LuY(BO3)2 (R-3, no. 148)
functional: r2SCAN
volume: 11.6 Å³/atom

ordered Sn0.25Si0.75 (P-4m2, no. 115), +0.75% equibiaxial strain in (001)
functional: PBE
energy relative to the unstrained cell: 1.000 meV/atom
mean in-plane stress, positive in tension: 0.937 GPa

alpha-As2Te3 (C2/m, no. 12)
functional: HSE06
calculated least direct gap: 0.93 eV
experimental value: band gap 1.0 eV (298 K)

B2 ZrRu (Pm-3m), +1.5% biaxial strain in the (001) plane
functional: r2SCAN
remark: doubtful
mean Fermi velocity: 6.426 10⁵ m/s

PdPt2CdIn2 (Cmmm)
functional: r2SCAN+rVV10
volume: 20.1 Å³/atom

NiCuAl2 (P4/mmm, no. 123), -1% equibiaxial strain in (001)
functional: TPSS
density of states within about 0.2 eV of the Fermi level: 0.219 states/eV per atom

ZrMoGe (I4/mmm, no. 139)
functional: r2SCAN
energy of formation: -0.61 eV/atom

Ga3SeS2 (C2/m, no. 12)
functional: HSE06@PBE
calculated smallest direct gap: 2.026 eV

calcite-type FeBO3 (R-3c)
functional: r2SCAN+rVV10
mean altermagnetic splitting: 0.067 eV
lead of the best altermagnetic order over the best other: 55.0 meV per magnetic atom

YCrO4 (I4_1/amd, no. 141)
functional: PET-OMat
rise of pressure for each kelvin at fixed volume and 300 K by a learned potential: 1.69 MPa/K

RbNbO3 (P4mm, no. 99), (1 1 0) facet
functional: r2SCAN+rVV10
surface energy: 1.07 J/m2

BiPoI (P3m1, no. 156)
functional: r2SCAN+rVV10
net moment: 0.00 μB/atom

rock-salt ScN (Fm-3m), +2.25% biaxial strain in the (001) plane, other dimensions held
functional: WC
lowest optical phonon at the zone centre (negative if imaginary): 224.7 cm⁻¹

ordered BaSe0.25S0.75 (Pm-3m, no. 221)
functional: PBEsol
longitudinal speed of sound in a polycrystal: 4.135 km/s
transverse speed of sound in a polycrystal: 2.343 km/s
elastic Debye temperature: 242.4 K

ordered In0.5Ga0.5N (P-4m2, no. 115)
functional: PBE
volume: 14.0 Å³/atom

C15 YIr2 (Fd-3m)
functional: WC
density of states within about 0.2 eV of the Fermi level: 0.603 states/eV per atom

Tl2GeF6 (Fm-3m)
functional: r2SCAN+rVV10
energy of formation: -2.48 eV/atom

V5F18 (P-31m, no. 162)
functional: r2SCAN+U
density: 2.68 g/cm³
energy above competing phases: 18 meV/atom

KCo2P2 (I4/mmm), (001) surface
functional: RPBE
adsorption energy of whole N2 in RPBE: -0.14 eV

GaAl2N3 (I4/mmm), -2.25% biaxial strain in the (100) plane
functional: r2SCAN
remark: doubtful
hole mass (harmonic mean over directions): 0.602 m_e

Mn3Al2Si4 (C2), double counting: fixed, kelvin: 600
functional: PBEsol+DMFT at 600 K with a fixed double counting, paramagnetic
paramagnet's gap by DMFT: 0.0 eV
mass enhancement by DMFT: 1.6
electronic heat capacity coefficient γ by DMFT, per formula unit: 26.3 mJ/(mol K²)
paramagnet's largest lasting local moment along one axis by DMFT: 0.5 μB
largest instantaneous local moment along one axis by DMFT: 1.90 μB

SrPtBe (P2_13, no. 198)
functional: r2SCAN
phonon-limited resistivity at 300 K: 90.2 μΩ cm

TbMnC2 (Amm2), double counting: fixed, kelvin: 600
functional: PBEsol+DMFT at 600 K with a fixed double counting, paramagnetic
remark: 4f levels left out; 4f moments left out
paramagnet's gap by DMFT: 0.0 eV
lasting local moment by DMFT: 1.8 μB
instantaneous local moment by DMFT: 2.54 μB

NaGeP (P6_3mc, no. 186)
functional: r2SCAN
density-of-states mass of the electrons: 1.062 mₑ
electron mass in the lightest direction: 0.232 mₑ
electron mass in the heaviest direction: 0.588 mₑ
electrons' distance to the next band at their edge: 0.92 eV
density-of-states mass of the holes: 3.076 mₑ
hole mass in the lightest direction: 0.16 mₑ